Calculated properties

Formula & Space group & Case & Theory & Result \\
\hline
vanadium molybdenum nitride (VMo₃N₄) & P6₃mc & - & PBEsol & total magnetic moment per atom 0.0 μB/atom \\
cesium lithium chromium fluoride (Cs₂LiCrF₆) & P-3m1 & - & PBE0-1/3 & total magnetic moment per atom 0.3 μB/atom \\
lithium calcium uranium fluoride (LiCaUF₈) & I-4 & - & r2SCAN+U & energy above hull (E_hull) 56 meV/atom; ρ_calc 4.86 g/cm^3 \\
NaNd2OsO6 & P21/c & at 600 K & r2SCAN & cutoff frequency for 50% of the phonon heat transport in 100 nm grains 57 1/cm; cutoff frequency for 90% of the phonon heat transport in 100 nm grains 230 1/cm \\
lanthanum gallium telluride (LaGaTe₂) & P2₁/m & T/K = 300 & r2SCAN+rVV10 & Λ_median of heat-carrying phonons 33 nm; median group velocity of heat-carrying phonons 2.1 km/s; median lifetime of heat-carrying phonons 15 ps \\
ordered Cd₀.₈Zn₀.₂S & R3m & Ho dopant on a Cd site, Wyckoff 3a (0, 0, 0), at the chemical potential limit that most favors the defect & r2SCAN with HSE06 band edges & midgap formation energy 0.24 eV \\
SrCaB2O5 & Pbca & - & r2SCAN & bulk/shear modulus ratio 2.13; longitudinal elastic wave velocity (vl) 6.19 km/s; transverse elastic wave velocity vt 3.33 km/s; average sound velocity 3.72 km/s; TD 476 K; κ_min 1.3 W m-1 K-1 \\
hexagonal Mg₃BN₃ (10-12) deposited on monoclinic La₂SiO₅ (010) & - & - & r2SCAN+rVV10 & shortest nearest-neighbor distance across the interface 1.98 Å \\
nickel cobalt sulfide (Ni₂CoS₄) & Imma & - & r2SCAN & Ni 3d PDOS per atom integrated over occupied states 8.6; occupied Ni 3d band center relative to the Fermi level -2.50 eV; Co 3d PDOS per atom integrated over occupied states 7.7; occupied Co 3d band center relative to the Fermi level -2.12 eV; S 3p PDOS per atom integrated over occupied states 4.5; occupied S 3p band center relative to the Fermi level -4.47 eV \\
β-AlCaNaF₆ & - & - & r2SCAN & sodium electric field gradient (Vzz) 0.43 ×10²¹ V/m²; asymmetry parameter of the electric field gradient at Na 0.98; size of the Na NMR quadrupolar coupling CQ 1.09 MHz; highest zero-field quadrupole resonance frequency of the Na nuclei 0.626 MHz; calcium electric field gradient (Vzz) -1.00 ×10²¹ V/m²; asymmetry parameter of the electric field gradient at Ca 0.14 \\
Sb₂Te₃ & P-3m1 & - & r2SCAN+rVV10 & exfoliation energy 20.5 meV/Å^2; exfoliation energy without dispersion correction 4.84 meV/Å^2 \\
lanthanum indium oxide (La₂InO₂) & I4/mmm & - & r2SCAN & minimum La–O interatomic distance 2.38 Å; minimum La–In interatomic distance 3.72 Å \\